At the r²SCAN level, Li2PaTi2S6 [C2/m] shows a states at Fermi level with spin-orbit coupling of 0.20 per eV per atom.